Simulation summary

| Compound | Symmetry | Case | Method | Result |
|---|---|---|---|---|
| ScPd₁₄In | No. 123 | - | r2SCAN meta-GGA | energy above the convex hull 19 meV atom⁻¹; atomization energy per atom 4.34 eV/atom; DOS at the Fermi level 0.96 per eV per atom; bare linear specific-heat coefficient γb 36.3 mJ/(mol K²); density 11.14 g/cm³ |
| Ba₂CuS₃ | No. 71 | - | PBEsol+DMFT | electronic specific-heat coefficient γ 1.746 mJ/(mol K²) |
| Hf₂N | No. 141 | - | r2SCAN meta-GGA | energy above the convex hull 40 meV atom⁻¹; atomization energy per atom 7.16 eV/atom; DOS at the Fermi level 0.43 per eV per atom; bare linear specific-heat coefficient γb 3.06 mJ/(mol K²); density 13.21 g/cm³; E_form (SOC) -1.321 eV/atom |
| YTa4Mn5 | P4/mmm | on the lattice of YHf4Mn5 | PBEsol+DMFT | electronic specific-heat coefficient γ 59.09 mJ/(mol K²) |